DFT-PBEsol gives Ca2SnGeAs4 [I-4] a conventional cell volume (16 atoms) of 424.9 Å³ and a volume per atom of 26.56 Å³.
revPBE gives Ag2ClBr [#129] a unit cell volume of 199.4 Å³ and a number of formula units Z of 2.
DFT-r2SCAN gives Pd11Ag24Te [P1] a unit cell volume of 598.7 Å³, a number of atoms in the cell of 36 and a volume per atom of 16.63 Å³.
PET-OMAD-S (machine-learned potential) gives MnP-type nickel germanide a unit-cell volume of 104.8 Å³ and a number of formula units Z of 4.